| Crystal | Symmetry | System | Functional | Result |
|---|---|---|---|---|
| Zr2N2Se | P6_3/mmc | Al_Zr defect | r²SCAN with HSE06 band edges | (0/-) CTL above the VBM 0.01 eV; (0/-) CTL below the CBM 1.14 eV |
| ordered InAs0.5P0.5 | P-4m2 | Mg_In defect | DD-RSH-CAM | (0/-) CTL above the VBM 0.02 eV; (0/-) CTL below the CBM 0.90 eV |
| Ba3Zr2O7 | I4/mmm | Zr_i defect | DD-RSH-CAM | (4+/2+) CTL above the VBM 5.33 eV; (4+/2+) CTL below the CBM 0.60 eV |
| inverse perovskite Sr3GeO | Pnma | H_i defect | DFT-HSE06 | (+/-) CTL above the VBM 0.46 eV; (+/-) CTL below the CBM 0.27 eV |
| 2H-molybdenum disulphide | P6_3/mmc | Ni_Mo defect | r²SCAN+rVV10 with HSE06 band edges | (+/0) CTL above the VBM 0.03 eV; (+/0) CTL below the CBM 1.45 eV; (0/-) CTL above the VBM 0.59 eV; (0/-) CTL below the CBM 0.88 eV; (-/2-) CTL above the VBM 1.24 eV; (-/2-) CTL below the CBM 0.23 eV |
| lithium ditungstate | P-1 | N_O defect, lattice site 2i, frac. coords [0.05, 0.11, 0.63] | DFT-HSE06 | (3+/2+) CTL above the VBM 0.62 eV; (3+/2+) CTL below the CBM 4.50 eV; (2+/+) CTL above the VBM 1.34 eV; (2+/+) CTL below the CBM 3.77 eV; (+/0) CTL above the VBM 1.74 eV; (+/0) CTL below the CBM 3.37 eV |
| AgHg2AlTe4 | I-42m | Va_Ag defect | DFT-HSE06 | (0/-) CTL above the VBM 0.02 eV; (0/-) CTL below the CBM 0.95 eV |
| ordered Hf0.5Zr0.5O2 | Pc | (H_i–F_O) defect complex, alloy in an ordered configuration | DFT-r2SCAN | (2+/0) CTL above the VBM 2.99 eV; (0/2-) CTL above the VBM 4.25 eV |